First-principles data

Formula  Symmetry  System  Theory  Remark  Result
Sc2NiPtC  P4/mmm  -  r²SCAN  -  principal component of the electric field gradient at the scandium site -7.20 ×10²¹ V/m²; EFG asymmetry parameter η at the Sc site 0.02; Sc quadrupolar coupling magnitude 38.3 MHz; highest-frequency Sc NQR line 8.21 MHz; principal component of the electric field gradient at the nickel site -5.98 ×10²¹ V/m²; EFG asymmetry parameter η at the Ni site 0.00
CrPd14Ge  P4/mmm  -  r2SCAN + spin-orbit coupling  -  spin contribution to the magnetization 0.16 T
beta-lithium orthotantalate  C2/c  W_Ta  DD-RSH-CAM  -  E(2-/3-) - E_VBM 6.74 eV; E_CBM - E(2-/3-) 1.21 eV
Ir2PtNi  I-4m2  -  optB88-vdW  doubtful: it includes the strain energy of another functional's geometry  E_form 0.01 eV atom⁻¹
Lu2Sn4O7  P21  -  r2SCAN with independent particles and HSE06's gap, where absorption reaches 1 per μm  by direct transitions alone, 0.08 eV above the indirect gap  photon energy at α = 1 × 10⁴ cm⁻¹ 2.68 eV
BaCaMgSbP  Cmc21  -  HSE06  -  high-frequency relative permittivity 8.05; optical refractive index 2.84; double refraction 0.027; reflectivity below the band gap 0.229; optical polarizability 25.2 Å³ per formula unit
Bi2ZnO4  C2/m  -  r²SCAN  -  V/N 15.1 Å³/atom
MnNiCuGa  F-43m  -  r²SCAN  -  J_s 0.96 T; Fermi-level spin polarization -20 %
Mo3S7Cl4  P21/c  -  r2SCAN+rVV10  -  energy above the hull (EAH) 0.0 meV per atom; energy of cohesion 4.07 eV atom⁻¹; crystallographic density D_x 3.29 g/cm3
B20 PdAl  -  -  r²SCAN  -  compression modulus 166 GPa
Cs7Au5O2  Immm  -  r2SCAN + spin-orbit coupling  The undoped crystal's own electrons and holes change the coefficient by 10 μV/K or more up to 10¹⁹ per cm³ at 900 K, and the second set's often at heavier doping and lower temperature too. Those values, of which some even have their sign reversed, hang on the gap, and on giving electrons and holes the same relaxation time. r2SCAN usually makes a gap too narrow. HSE06 gives these bands a gap of 1.71 eV  undoped electrical conductivity over relaxation time along the a axis at 600 K 0.0010 ×10¹⁸ per Ω m s; undoped electrical conductivity over relaxation time along the a axis at 900 K 0.037 ×10¹⁸ per Ω m s; undoped electrical conductivity over relaxation time along the b axis at 600 K 0.00099 ×10¹⁸ per Ω m s; undoped electrical conductivity over relaxation time along the b axis at 900 K 0.037 ×10¹⁸ per Ω m s; undoped electrical conductivity over relaxation time along the c axis at 600 K 0.00049 ×10¹⁸ per Ω m s; undoped electrical conductivity over relaxation time along the c axis at 900 K 0.016 ×10¹⁸ per Ω m s
Sr3Rh4Ge4  Immm  -  r²SCAN  -  resistivity × MFP, worst axis 45.2 ×10⁻¹⁶ Ω m²
ScBi2SeS3Cl  Cm  +0.75% biaxial strain in the (001) plane  HSE06  -  V/N 25.6 Å³/atom
CaSc3Ga4  P4/mmm  -  r²SCAN  -  L* 80; redness (a*) -1; colour coordinate b* -3; CIELAB chroma 3
SrCa2Ga3  Cmmm  -  r²SCAN  -  ε_2^inter(3 eV) 7.7; ε_2^inter(5 eV) 4.3
Pt7In  Fm-3m  -  r²SCAN  -  computed bandgap energy 0.00 eV
ScZrCoZn  P4mm  -  r²SCAN  -  lowest optical phonon frequency at Γ (imaginary shown as negative) 137.8 1/cm
SrTeO3 (strontium tellurite)  C2/c  -  r2SCANh  -  E_form -2.07 eV atom⁻¹
Sr2In2O5  C2/m  T = 300 K  r²SCAN  -  lattice thermal conductivity κ_L 5.7 W m-1 K-1; lattice thermal conductivity κ_pure of isotopically pure material 5.8 W m-1 K-1; lattice thermal conductivity at a grain size of 100 nm 3.8 W m-1 K-1; lattice thermal diffusivity (D_lat) 2.4 mm²/s; volumetric specific heat at constant volume 2.37 MJ/(m³ K); C_v-weighted anharmonic phonon linewidth as % of frequency 3.7
LaYCu2  Amm2  -  SevenNet-0 (machine-learned potential)  -  E_form -0.22 eV atom⁻¹
Sr2SnSeS3  Ama2  -  r2SCAN and r2SCAN+rVV10  -  maximum Pockels coefficient r_max 3.83 pm/V; maximum n³r 43.5 pm/V; highest n³r normalized by the relative permittivity in the field direction 3.93 pm/V
Rb3MnO3  P21/c  -  r2SCAN+U  -  splitting between the top valence band and the next same-spin band 0.00 eV
Zr4NbGa3  I4/mcm  -  r²SCAN  -  principal component of the electric field gradient at the zirconium site 2.94 ×10²¹ V/m²; EFG asymmetry parameter η at the Zr site 0.91; Zr quadrupolar coupling magnitude 12.5 MHz; highest-frequency Zr NQR line 3.36 MHz; principal component of the electric field gradient at the niobium site 9.25 ×10²¹ V/m²; EFG asymmetry parameter η at the Nb site 0.00
K2ZnSb(SH)S3  P-1  -  r²SCAN  -  principal component of the electric field gradient at the zinc site 1.96 ×10²¹ V/m²; EFG asymmetry parameter η at the Zn site 0.08; Zn quadrupolar coupling magnitude 5.79 MHz; highest-frequency Zn NQR line 1.74 MHz; principal component of the electric field gradient at the antimony site -28.2 ×10²¹ V/m²; EFG asymmetry parameter η at the Sb site 0.03
YbAs2O6  P-31m  -  r²SCAN  -  principal component of the electric field gradient at the arsenic site 1.32 ×10²¹ V/m²; EFG asymmetry parameter η at the As site 0.00; As quadrupolar coupling magnitude 9.93 MHz; highest-frequency As NQR line 4.96 MHz; principal component of the electric field gradient at the oxygen site -11.1 ×10²¹ V/m²; EFG asymmetry parameter η at the O site 0.89
Sc3AlGe2Se2  I4/mmm  -  r²SCAN  -  E_form -1.07 eV atom⁻¹
ScZr2InC  P4/mmm  -  r²SCAN  -  G 90.9 GPa; Young's modulus of elasticity 220 GPa; Poisson ratio 0.21; crystallographic density D_x 6.22 g/cm3; inverse volume compressibility 127 GPa; elastic anisotropy (universal index) 0.12
Ta2WVP4  P-6m2  -  PBEsol  -  lowest optical phonon frequency at Γ (imaginary shown as negative) 103.9 1/cm; basal-plane ρ_e-ph at 300 K 24.83 μΩ·cm; ρ_ph(300 K) along c 25.63 μΩ·cm; λ_ep 0.238; electronic mean free path at T = 300 K 9.732 nm
Y5AgSn3  P63/mcm  -  r²SCAN  -  J_s 0.075 T; Fermi-level spin polarization 36 %
TbWB4  Pbam  -  r²SCAN  -  compression modulus 230 GPa
ScPtP  P-62m  -  r²SCAN  -  E_form -1.33 eV atom⁻¹
Cs2PaI6  Fm-3m  -  r2SCAN+rVV10  -  avg. Bader vol. (Cs) 42.5 Å³; avg. Bader vol. (Pa) 22.0 Å³; avg. Bader vol. (I) 51.9 Å³